{"formula": "Sr₂Fe₄GeP₃", "sg": "Amm2", "xc": "r2SCAN", "conventional cell volume [Å³]": 362.8, "number of atoms in the cell": 20}
{"formula": "rock-salt NaBr", "sg": "Fm3̄m", "xc": "PBEsol", "conventional cell volume [Å³]": 208.6, "number of formula units Z": 4, "volume per atom [Å³]": 26.07}
{"formula": "Tl₂AlInSe₄", "sg": "I4̄2m", "xc": "r2SCAN", "conventional cell volume [Å³]": 444.7, "number of formula units Z": 2, "volume per atom [Å³]": 27.79}
{"formula": "Li₄PbO₄", "sg": "P4̄3m", "xc": "r2SCAN", "conventional cell volume [Å³]": 96.03, "number of atoms in the cell": 9}
{"formula": "MgHfBi", "sg": "I4/mmm", "xc": "r2SCAN", "conventional cell volume [Å³]": 577.4, "number of formula units Z": 8}
{"formula": "epsilon-Ag₂V₄O₁₁", "xc": "r²SCAN+rVV10", "conventional cell volume (34 atoms) [Å³]": 397.5}
{"formula": "AuAgSn₄", "sg": "Imma", "xc": "PBEsol", "remark": "doubtful: it relaxed to a cell whose proportions differ from the given one's by over 8%", "conventional cell volume (48 atoms) [Å³]": 1190, "volume per atom [Å³]": 24.79}
{"formula": "HgZnSi₂O₆", "sg": "P3m1", "xc": "OFR2", "conventional cell volume [Å³]": 105.2, "number of formula units Z": 1}
{"formula": "NaPb₂SbTe₄", "sg": "P2/m", "xc": "r²SCAN+rVV10", "conventional cell volume (Z = 1) [Å³]": 256.9}
{"formula": "MnSO₄", "sg": "Cmcm", "xc": "r²SCAN+U", "conventional cell volume (24 atoms) [Å³]": 279.6, "volume per atom [Å³]": 11.65}
{"formula": "MoTe2", "sg": "P21/m", "xc": "LDA", "conventional cell volume [Å³]": 297.5, "number of formula units Z": 4, "volume per atom [Å³]": 24.79}
{"formula": "TiFeRhGa", "sg": "F4̄3m", "xc": "r2SCAN", "conventional cell volume [Å³]": 209.9, "number of atoms in the cell": 16}
{"formula": "AuCuCd2Si2", "sg": "F222", "xc": "PBEsol", "conventional cell volume [Å³]": 410.0, "number of formula units Z": 4}
{"formula": "rhombohedral Sb", "sg": "R-3m", "xc": "PBEsol", "conventional cell volume (hexagonal axes) [Å³]": 180.0, "number of atoms in the cell": 6}
{"formula": "Sr₂MnSnSe₅", "sg": "Cmc2₁", "xc": "r²SCAN+rVV10", "conventional cell volume (36 atoms) [Å³]": 955.8, "volume per atom [Å³]": 26.55}
{"formula": "Ag₂MgSiSeS₃", "sg": "Cm", "xc": "r2SCAN", "conventional cell volume (16 atoms) [Å³]": 359.7, "volume per atom [Å³]": 22.48}
{"formula": "MgYAu₂", "sg": "P6₃/mmc", "xc": "HSE06", "conventional cell volume [Å³]": 169.5, "number of atoms in the cell": 8}
{"formula": "AuSn₄P₂", "sg": "C2/m", "xc": "SG4", "conventional cell volume (14 atoms) [Å³]": 332.2}
{"formula": "MnP-type NiSi", "sg": "Pnma", "xc": "LDA", "conventional cell volume (8 atoms) [Å³]": 91.69, "volume per atom [Å³]": 11.46}
{"formula": "Sc₄N", "sg": "R3̄m", "xc": "r2SCAN", "conventional cell volume (hexagonal axes) [Å³]": 2025, "number of formula units Z": 21, "volume per atom [Å³]": 19.29}
{"formula": "LaNi₂Au₃Sb₄", "sg": "Pc", "xc": "r²SCAN+rVV10", "conventional cell volume [Å³]": 1691, "number of atoms in the cell": 80, "volume per atom [Å³]": 21.14}
{"formula": "K₂GaAs₂", "sg": "Pnma", "xc": "r²SCAN+rVV10", "conventional cell volume (Z = 8) [Å³]": 1177}
{"formula": "ScInSSe", "sg": "R3m", "xc": "optB88-vdW", "conventional cell volume (hexagonal axes) [Å³]": 296.5, "number of atoms in the cell": 12}
{"formula": "Y₃Zr₂N₄", "sg": "P3̄m1", "xc": "r²SCAN+D4", "conventional cell volume (9 atoms) [Å³]": 135.9, "volume per atom [Å³]": 15.10}